CaSiP2O8 in C2/c, #15; r²SCAN; volume of the conventional unit cell (48 atoms): 528.9 Å³
Ag2CsCl3 in Immm, #71; MS1; conventional cell volume (12 atoms): 354.4 Å³; volume per atom: 29.54 Å³
Tm2ZnS4 in Pnma; revPBE; volume of the conventional unit cell (Z = 4): 672.3 Å³
CrCdKF5 in Pmmm, #47; r2SCAN+U; unit cell volume (Z = 1): 148.6 Å³
WLaBaLiO6 in P21, #4; HSE06; volume of the conventional unit cell: 265.4 Å³; number of formula units Z: 2; volume per atom: 13.27 Å³
MgHfO3 in R-3; SevenNet-l3i5 (machine-learned potential); volume of the conventional unit cell (hexagonal axes): 351.8 Å³; number of formula units Z: 6
CdTl2F4 in I4/mmm, #139; PET-MAD-S 1.6 (machine-learned potential); volume of the conventional unit cell: 265.3 Å³; number of formula units Z: 2
Pb3S2Br2 in C2/m, #12; PBEsol; unit cell volume: 446.6 Å³; number of formula units Z: 2
B2 FeCo in Pm-3m; PBE; unit cell volume: 22.97 Å³; number of formula units Z: 1
SiGe7 in P-43m, #215; SevenNet-0 (machine-learned potential); unit cell volume: 185.4 Å³; number of formula units Z: 1
MnBaLiH6 in P-6m2, #187; r²SCAN; cell volume: 100.6 Å³; number of formula units Z: 1
Al5CuPd4 in P4/mmm, #123; r²SCAN; cell volume: 139.6 Å³; number of formula units Z: 1
Ca2WTeO8 in I-4; r²SCAN; volume of the conventional unit cell: 314.7 Å³; number of formula units Z: 2; volume per atom: 13.11 Å³
half-Heusler RhHfAs; mBEEF; cell volume (Z = 4): 214.8 Å³
Zr2Mn2CSi2 in I4/mmm, #139; LDA; unit-cell volume (14 atoms): 187.4 Å³
MnErSi in Pnma, #62; PBE; cell volume V (12 atoms): 215.5 Å³